Simulation summary

cubic Ni4RhTa [F-43m, No. 216], Vac(Ni)^0, periodic cell with 24 atoms; HSE03; density of states within about 0.4 eV of the Fermi level 0.706 states/eV per atom
orthorhombic In3Ag13 [Amm2, No. 38], uniaxial strain ∥ [100]: +2%, transverse dimensions constant; DFT (LDA); density of states within about 0.4 eV of the Fermi level 0.299 states/eV per atom
hexagonal Pb3ZnLa5 [P6_3/mcm, No. 193], (0001) in-plane biaxial strain of -0.8%; DFT-HSE06; density of states within about 0.4 eV of the Fermi level 0.846 states/eV per atom
tetragonal GaAlPtNiZr8 [P422, No. 89], 1/1 SL; vdW-DF3-opt2; density of states within about 0.4 eV of the Fermi level 1.273 states/eV per atom
Ruddlesden–Popper V2Sr3O7 [I4/mmm, No. 139], pressurized to 4.5 GPa; WC; density of states within about 0.4 eV of the Fermi level 0.308 states/eV per atom; spin polarisation near the Fermi level 3.38 %; largest spin moment on one atom 0.086 μB
tetragonal Pt12CrTi3 [P4/mmm, No. 123], Vac(Pt)^0 (site 3 of 5), periodic cell with 32 atoms; DFT-r2SCAN; density of states within about 0.4 eV of the Fermi level 0.568 states/eV per atom; spin polarisation near the Fermi level 29.35 %; net spin moment of the cell 7.025 μB; largest spin moment on one atom 3.554 μB
tetragonal CuRhScSi2 [I-4m2, No. 119], Si(Rh)^0, periodic cell with 25 atoms; r2SCAN+rVV10; density of states within about 0.4 eV of the Fermi level 0.433 states/eV per atom
orthorhombic ZnEu [Pnma, No. 62]; DFT-r2SCAN (remark: doubtful: it relaxed to a cell whose proportions differ from the given one's by over 8%); density of states within about 0.4 eV of the Fermi level 2.005 states/eV per atom; spin polarisation near the Fermi level 71.45 %; shear modulus (Hill average) 12.46 GPa; Young's modulus (Hill average) 33.12 GPa; largest spin moment on one atom 7.029 μB; Poisson's ratio (Hill average) 0.329
Nb2VSi2 [P4/mbm], neutral C interstitial, 30-atom cell; DFT-PBEsol; density of states within about 0.4 eV of the Fermi level 0.693 states/eV per atom
cubic vanadium(IV) sulfide [Pa-3, No. 205], using the MnS2 cell parameters; DFT (LDA); density of states within about 0.4 eV of the Fermi level 0.904 states/eV per atom; spin polarisation near the Fermi level 22.26 %; largest spin moment on one atom 1.798 μB
tetragonal ZnAu2Pt [I-4m2, No. 119], Pt(Au)^0 (site 2 of 2), periodic cell with 32 atoms; r2SCAN+SOC; density of states within about 0.4 eV of the Fermi level 0.293 states/eV per atom
monoclinic TaCoBaO5 [C2/c, No. 15]; DFT-PBEsol; density of states within about 0.4 eV of the Fermi level 0.329 states/eV per atom; spin polarisation near the Fermi level -97.50 %; largest spin moment on one atom 2.712 μB
Hf2TiPt9 [P4/mmm], neutral Ti-on-Hf antisite, 24-atom cell; DFT-PBEsol; density of states within about 0.4 eV of the Fermi level 0.521 states/eV per atom
Ti2W2AlC3 [P-6m2], Cd substituting for Al (next to 6 Al and 6 W), 25% Cd; r2SCAN+rVV10; density of states within about 0.4 eV of the Fermi level 0.448 states/eV per atom
zeta′-SnAu5, In(Sn), 1/4 substitution; rev-vdW-DF2; density of states within about 0.4 eV of the Fermi level 0.289 states/eV per atom
Cr4Ge2CN [P-3m1], no spin; DFT-PBEsol; density of states within about 0.4 eV of the Fermi level 0.977 states/eV per atom; energy relative to the ferromagnetic start 0.73 meV per Cr atom
orthorhombic PtNiCo2Ca4N4 [Fmmm, No. 69]; OFR2; density of states within about 0.4 eV of the Fermi level 0.574 states/eV per atom; energy of mixing from Ca2CoNiN2 and Ca2CoPtN2 in the Pmmm structure -11.18 meV/atom
FeCo6Ga3 [P21/m]; DFT-PBEsol; density of states within about 0.4 eV of the Fermi level 0.851 states/eV per atom; spin polarisation near the Fermi level -41.56 %; shear modulus (Hill average) 76.76 GPa; Young's modulus (Hill average) 204.4 GPa; largest spin moment on one atom 2.762 μB; Poisson's ratio (Hill average) 0.332
beta1-Cu3Al [Fm-3m], Bi substituting for Al, 25% Bi; r2SCAN+SOC (remark: doubtful); density of states within about 0.4 eV of the Fermi level 0.296 states/eV per atom
cubic AlCu3Te4 [P-43m, No. 215]; DFT-PBEsol; density of states within about 0.4 eV of the Fermi level 0.430 states/eV per atom
monoclinic Al4Pt3CoNb4 [Pm, No. 6]; vdW-DF; density of states within about 0.4 eV of the Fermi level 0.637 states/eV per atom
monoclinic CoMnCa2Ba2N4 [Cm, No. 8]; WC; density of states within about 0.4 eV of the Fermi level 0.541 states/eV per atom; spin polarisation near the Fermi level 1.23 %; largest spin moment on one atom 1.366 μB
tetragonal AgY5Mg4 [P4/mmm, No. 123], Hf(Y) (site 3 of 3), 1/20 substitution; DFT-r2SCAN; density of states within about 0.4 eV of the Fermi level 0.940 states/eV per atom
cubic GaCo2Ge [Fm-3m, No. 225]; DFT-PBEsol; density of states within about 0.4 eV of the Fermi level 0.537 states/eV per atom; spin polarisation near the Fermi level 11.03 %; largest spin moment on one atom 0.620 μB
trigonal ordered SnS1.5Te0.5 [P3m1, No. 156], Sn(i)^0, periodic cell with 24 atoms; DFT-PBEsol; density of states within about 0.4 eV of the Fermi level 0.342 states/eV per atom
monoclinic ordered Ta0.6Nb0.4W [P2/m, No. 10], Vac(Nb)^0, periodic cell with 40 atoms; DFT-HSE06; density of states within about 0.4 eV of the Fermi level 0.663 states/eV per atom
hexagonal Pt4UB [P6/mmm, No. 191], (11-20) in-plane biaxial strain of +0.5%; PBEsol+SOC; density of states within about 0.4 eV of the Fermi level 1.215 states/eV per atom; largest spin moment on one atom 1.759 μB; largest orbital moment on one atom, in size 3.054 μB
Ba2AgAuAsP [Cm]; DFT-PBEsol (remark: doubtful: it relaxed to a cell whose proportions differ from the given one's by over 8%); density of states within about 0.4 eV of the Fermi level 0.163 states/eV per atom; energy of mixing from Ba2Ag2AsP and Ba2Au2AsP in the P-6m2 structure 2.931 meV/atom
Magnéli phase V9O17, (001) in-plane biaxial strain of +0.75%; DFT-r2SCAN (remark: doubtful: the cells may differ in a second way, such as a distortion that only some of them made, so their differences needn't come from the stated change); density of states within about 0.4 eV of the Fermi level 0.402 states/eV per atom; largest spin moment on one atom 1.254 μB; energy relative to the unstrained cell 1.744 meV/atom
Sc6Zn6SnGe2 [C2/m]; DFT-r2SCAN; density of states within about 0.4 eV of the Fermi level 0.652 states/eV per atom
NbAu6Ni [P4/mmm]; MS-B86bl; density of states within about 0.4 eV of the Fermi level 1.150 states/eV per atom; spin polarisation near the Fermi level -13.73 %; largest spin moment on one atom 0.249 μB
orthorhombic Ga2MnSbO8 [Cmmm, No. 65], pressurized to 20 GPa; DFT-PBEsol; density of states within about 0.4 eV of the Fermi level 0.207 states/eV per atom; spin polarisation near the Fermi level 81.89 %; largest spin moment on one atom 1.824 μB